{"compound": "C32H34N4O2", "space_group": "P-1", "method": "r2SCAN+rVV10", "per-atom electron population of the occupied N(2p) states": 2.9, "band center ε_2p − E_VBM of occupied N states [eV]": -5.54}
{"compound": "Sr5Zn2Sn5", "space_group": "C2/m", "method": "r2SCAN", "per-atom electron population of the occupied Zn(3d) states": 10, "band center ε_3d − EF of occupied Zn states [eV]": -7.42, "per-atom electron population of the occupied Sn(5s) states": 1.7, "band center ε_5s − EF of occupied Sn states [eV]": -6.89, "per-atom electron population of the occupied Sn(5p) states": 3.7, "band center ε_5p − EF of occupied Sn states [eV]": -1.47}